Simulation summary

According to r²SCAN+rVV10, RuBi4Br2 (C2/m) has a ΔE_hull of 0.0 meV atom⁻¹, an E_coh per atom of 3.16 eV/atom, a ρ_calc of 8.28 g/cm^3 and a spin-orbit-corrected formation energy per atom of -0.286 eV/atom.

According to r2SCAN, Ni3Co3Te8 (R-3m, No. 166) has a CIELAB lightness of 77, a CIE a* of 0.00, a yellowness (b*) of 1 and a C*_ab of 1.

At the r²SCAN+rVV10 level, Co substituting for Pt (site 2 of 5) in NbPt12Zn3 (P4/mmm) (1 in 24) shows a density of states N(E) averaged over approximately E_F ± 0.4 eV of 0.614 states/eV per atom, a spin polarisation in the vicinity of the Fermi level of -1.34 %, a net magnetic moment of the simulation cell (spin only) of 3.123 μB and a maximum atom-resolved spin moment of 2.261 μB.

At the PET-OMat-S (machine-learned potential) level, WCr2 (P63/mmc) shows a min. optical phonon freq. at Γ (imag. as negative) of 63.82 cm⁻¹.

At the r2SCAN level, BaMg2PtSi (I4mm, No. 107) shows an optical reflectivity R at 450 nm of 47 %, an optical reflectivity R at 550 nm of 58 %, an optical reflectivity R at 633 nm of 56 % and an optical reflectivity R at 650 nm of 56 %.

According to PBEsol, CoSi (Immm) (+1.12% shear strain between [010] and [001]) has a min. optical phonon freq. at Γ (imag. as negative) of 173.4 cm⁻¹.

At the vdW-DF level, Pd2Tl3 (P-3m1) shows a min. optical phonon freq. at Γ (imag. as negative) of 50.61 cm⁻¹.

At the r²SCAN0+SOC level, Ti2Os3P2 (R3m, No. 160) shows a calculated smallest valence-to-conduction band gap at the same k-point of 1.212 eV.

At the r²SCAN with HSE06 band edges level, a missing Y atom in Gd2S3-type Y2O3 (4c site (0.18, 0.25, 0.2), most favorable growth conditions for this defect) (remark: further charges may be stable) shows an E_form at the VBM (q = +1) of 3.60 eV, an E_form at the VBM (q = -1) of 5.54 eV, an E_form at the VBM (q = -2) of 6.20 eV and an E_form at the VBM (q = -3) of 7.38 eV.

According to r2SCAN, La2NiPt3Sb4 (P-4m2, No. 115) has a N(E_F) of 0.32 per eV per atom.

According to r2SCAN, FeCoAl2 (I4/mmm, No. 139) has an incompressibility of 157 GPa.

According to r²SCAN+rVV10 with HSE06 band edges, the cubic NaF(100)/orthorhombic Si2N2O(110) heterojunction has a valence band lineup (NaF measured from Si2N2O) of -3.07 eV and a conduction band lineup (NaF measured from Si2N2O) of -0.885 eV.